First-principles data

hafnium sulfide (HfS₂) (space group Fd3̄m, cubic) by r2SCAN → volume 23.0 Å3/atom
Mg₂GeSe₄ (space group Pnma, orthorhombic), Ge antisite on the Mg site, site 4a at 0 0 0 by r²SCAN with HSE06 band edges (remark: further charges may be stable) → trap level Et − Ev (+/2+) 0.48 eV, trap depth Ec − Et (+/2+) 1.95 eV, trap level Et − Ev (0/+) 0.86 eV, trap depth Ec − Et (0/+) 1.56 eV
yttrium gold aluminum silicide (YAuAl₄Si₂) (space group R3̄m, rhombohedral) by r2SCAN (remark: metallic, and in good metals electrons carry most of the heat) → K/G 1.71, vl 5.91 km s⁻¹, vt 3.39 km s⁻¹, average speed of sound 3.77 km s⁻¹, Debye temperature θD 417 K, κph,min 0.98 W m⁻¹ K⁻¹
rubidium titanium bromide (RbTi₂Br₆) (space group C2/m, monoclinic) by r²SCAN+U+rVV10 → magnitude of e²qQ/h at the Ti site 30.0 MHz, max. NQR freq. (Ti) 6.16 MHz
La-In-Al compound La₂InAl₅ (space group Amm2, orthorhombic) by r2SCAN → interband part of Im ε(ω) at a photon energy of 0.5 eV 36, interband part of Im ε(ω) at a photon energy of 0.75 eV 34, interband part of Im ε(ω) at a photon energy of 1 eV 42, interband part of Im ε(ω) at a photon energy of 1.25 eV 38, interband part of Im ε(ω) at a photon energy of 1.5 eV 38, interband part of Im ε(ω) at a photon energy of 2 eV 28
Fe-Co-Pd-Ni compound Fe₄Co₂PdNi (space group P4mm, tetragonal), at 6 GPa by MACE-MPA-0 (machine-learned potential) (remark: doubtful: it relaxed to a cell whose proportions differ from the given one's by over 8%) → volume 11.9 Å3/atom
Sr-Mg-Ga-Al compound Sr₂MgGa₄Al₃ (space group P4̄m2, tetragonal) by r2SCAN → product of resistivity and electron mean free path along the least favourable axis 77.6 ×10⁻¹⁶ Ω m²
Al₃AsTe₃ (space group Cm, monoclinic), mobile holes (h⁺) by HSE06+SOC → maximum power factor per unit relaxation time (PF/τ) at room temperature 12 ×10¹⁰ W/(m K² s), maximum power factor per unit relaxation time (PF/τ) at 600 K 23 ×10¹⁰ W/(m K² s), maximum power factor per unit relaxation time (PF/τ) at 900 K 31 ×10¹⁰ W/(m K² s)